fcc lanthanum (La) in No. 225 / r2SCAN / distance to the convex hull: 12 meV per atom / atomization energy per atom: 3.92 eV per atom / electronic DOS g(EF): 1.97 per eV per atom / bare Sommerfeld coefficient: 4.64 mJ/(mol K²) / crystallographic density Dx: 6.25 g cm⁻³; vs measured: Sommerfeld coefficient 11.3 mJ/(mol K²) (β), density 6.18 g/cm³ (fcc); La (P63/mmc): cohesive energy 431 kJ/mol (atomisation enthalpy)
TaNiPtCu in I-4m2 / r2SCAN / distance to the convex hull: 22 meV per atom / atomization energy per atom: 5.97 eV per atom / electronic DOS g(EF): 0.46 per eV per atom / bare Sommerfeld coefficient: 4.36 mJ/(mol K²) / crystallographic density Dx: 15.19 g cm⁻³ / formation energy per atom including spin-orbit coupling: -0.425 eV per atom
RhAl2 in Fd-3m / r2SCAN / distance to the convex hull: 33 meV per atom / atomization energy per atom: 5.05 eV per atom / electronic DOS g(EF): 0.37 per eV per atom / bare Sommerfeld coefficient: 2.64 mJ/(mol K²) / crystallographic density Dx: 5.84 g cm⁻³
Cu₆Se₂S in No. 12 / r2SCAN / distance to the convex hull: 86 meV per atom / atomization energy per atom: 3.58 eV per atom / electronic DOS g(EF): 0.11 per eV per atom / bare Sommerfeld coefficient: 2.34 mJ/(mol K²) / crystallographic density Dx: 6.11 g cm⁻³
Mo₃Cr₃C in No. 227 / r2SCAN / distance to the convex hull: 148 meV per atom / atomization energy per atom: 4.90 eV per atom / electronic DOS g(EF): 0.81 per eV per atom / bare Sommerfeld coefficient: 13.37 mJ/(mol K²) / crystallographic density Dx: 8.57 g cm⁻³
Ta₃MnFe₈ in No. 160 / r2SCAN / distance to the convex hull: 0.0 meV per atom / atomization energy per atom: 5.47 eV per atom / electronic DOS g(EF): 0.57 per eV per atom / bare Sommerfeld coefficient: 16.0 mJ/(mol K²) / crystallographic density Dx: 10.94 g cm⁻³ / formation energy per atom including spin-orbit coupling: -0.104 eV per atom
La12In3Bi in P4/mmm / r2SCAN / distance to the convex hull: 26 meV per atom / atomization energy per atom: 3.98 eV per atom / electronic DOS g(EF): 1.24 per eV per atom / bare Sommerfeld coefficient: 46.7 mJ/(mol K²) / crystallographic density Dx: 7.03 g cm⁻³ / formation energy per atom including spin-orbit coupling: -0.435 eV per atom
Cu2ZnGeTe2S2 in Fmm2 / r2SCAN / distance to the convex hull: 87 meV per atom / atomization energy per atom: 3.28 eV per atom / electronic DOS g(EF): 0.03 per eV per atom / bare Sommerfeld coefficient: 0.56 mJ/(mol K²) / crystallographic density Dx: 5.36 g cm⁻³ / formation energy per atom including spin-orbit coupling: -0.328 eV per atom
SrCu2Au3 in P6/mmm / r2SCAN / distance to the convex hull: 46 meV per atom / atomization energy per atom: 3.69 eV per atom / electronic DOS g(EF): 0.45 per eV per atom / bare Sommerfeld coefficient: 6.42 mJ/(mol K²) / crystallographic density Dx: 11.67 g cm⁻³ / formation energy per atom including spin-orbit coupling: -0.398 eV per atom
DyPd2Ge in Pnma / r2SCAN / distance to the convex hull: 0.0 meV per atom / electronic DOS g(EF): 0.32 per eV per atom / bare Sommerfeld coefficient: 3.00 mJ/(mol K²) / crystallographic density Dx: 10.28 g cm⁻³
Sc₂CuIn₈ in No. 123 / r2SCAN / distance to the convex hull: 25 meV per atom / atomization energy per atom: 3.12 eV per atom / electronic DOS g(EF): 0.39 per eV per atom / bare Sommerfeld coefficient: 10.0 mJ/(mol K²) / crystallographic density Dx: 7.27 g cm⁻³
La₃ZnSi in No. 2 / r2SCAN / distance to the convex hull: 76 meV per atom / atomization energy per atom: 4.01 eV per atom / electronic DOS g(EF): 0.74 per eV per atom / bare Sommerfeld coefficient: 8.75 mJ/(mol K²) / crystallographic density Dx: 5.76 g cm⁻³
CeU₂O₆ in No. 164 / r2SCAN+U / distance to the convex hull: 11 meV per atom / electronic DOS g(EF): 0.63 per eV per atom / bare Sommerfeld coefficient: 13.32 mJ/(mol K²) / crystallographic density Dx: 9.64 g cm⁻³ / density of states at the Fermi level with spin-orbit coupling: 0.64 per eV per atom
Ti₂Au₃Al in No. 10 / r2SCAN / distance to the convex hull: 76 meV per atom / atomization energy per atom: 4.32 eV per atom / electronic DOS g(EF): 0.46 per eV per atom / bare Sommerfeld coefficient: 6.48 mJ/(mol K²) / crystallographic density Dx: 11.84 g cm⁻³ / formation energy per atom including spin-orbit coupling: -0.478 eV per atom
Ra₃Mn₂S₆ in No. 139 / r2SCAN+rVV10 / distance to the convex hull: 40 meV per atom / atomization energy per atom: 4.46 eV per atom / electronic DOS g(EF): 0.33 per eV per atom / bare Sommerfeld coefficient: 8.7 mJ/(mol K²) / crystallographic density Dx: 5.57 g cm⁻³ / formation energy per atom including spin-orbit coupling: -1.700 eV per atom
LiSmGe2 in Pnma / r2SCAN / distance to the convex hull: 0.0 meV per atom / electronic DOS g(EF): 0.31 per eV per atom / bare Sommerfeld coefficient: 2.96 mJ/(mol K²) / crystallographic density Dx: 6.25 g cm⁻³